DFT results

According to r2SCAN+rVV10, Nb3SCl7 in P3m1 has a formation energy per atom of -1.66 eV/atom.

According to r2SCAN+rVV10, triclinic PdTeSe3 in No. 2 has a formation energy per atom of -0.14 eV/atom.

According to r2SCAN+rVV10, orthorhombic Bi2SnS4 in No. 62 has a formation energy per atom of -0.45 eV/atom.

According to DFT (PBEsol), tetragonal CrNi5 in No. 123 has a formation energy per atom of 0.01 eV/atom.

According to r2SCAN+U, triclinic BaNiB2O5 in No. 1 has a formation energy per atom of -2.54 eV/atom.

Measurements on CuInTe2 (I-42d) find a formation enthalpy of -107.1 kJ/mol. At the HSE06+D3 level, tetragonal CuInTe2 in No. 122 shows a formation energy per atom of -0.33 eV/atom.

According to MACE-MPA-0 (machine-learned potential), cubic CuIn4AlO8 in No. 216 has a formation energy per atom of -1.67 eV/atom.

According to r2SCAN+rVV10, orthorhombic KP7 in No. 57 has a formation energy per atom of -0.22 eV/atom.

At the DFT (LDA) level, tetragonal CeIrGe3 in No. 107 (remark: doubtful: it includes the strain energy of another functional's geometry) shows a formation energy per atom of -0.65 eV/atom.

According to DFT (PBEsol), monoclinic PdNi3Sn3 in No. 8 has a formation energy per atom of -0.24 eV/atom.

According to r2SCAN+rVV10, orthorhombic Ce4N2Te3 in No. 62 has a formation energy per atom of -1.82 eV/atom.

According to DFT (r2SCAN), orthorhombic Lu2RuCu3Si4 in No. 28 (without spin polarization) has a formation energy per atom of -0.65 eV/atom.

At the r2SCAN+U level, monoclinic LiVF4 in No. 13 shows a formation energy per atom of -3.20 eV/atom.

According to DFT (r2SCAN), rhombohedral P4Se3 in No. 160 has a formation energy per atom of -0.07 eV/atom.

At the optPBE-vdW level, tetragonal CaIrCoSi2 in No. 119 shows a formation energy per atom of -0.75 eV/atom.

According to DFT (r2SCAN), rhombohedral Si(BO3)F in No. 146 has a formation energy per atom of -2.87 eV/atom.